Formula; Space group; System; Theory; Result
YMnGeO5; P-1; -; HSE06; computed band gap 3.12 eV
La₃AuGeSe₇; P6₃, No. 173; -; r²SCAN+rVV10 shifted to the HSE06 gap; "computed onset above band gap 0.31 eV; onset of direct absorption at 10 per μm 2.90 eV; direct absorption at 589 nm 0.00 per μm; efficiency of an ideal solar cell 0.5 μm thick by direct absorption 12.6 %"
luzonite Cu₃AsS₄; -; V_{Cu}, site at 0 0 0, multiplicity 2, Wyckoff letter a; HSE06; "transition level above valence band (0/-1) 0.03 eV; transition level below conduction band (0/-1) 0.70 eV"
RbCuZrTeS2; Cmcm; -; HSE06; "computed least direct gap 0.37 eV; computed band gap with spin-orbit coupling 0.32 eV; computed least direct gap with spin-orbit coupling 0.32 eV"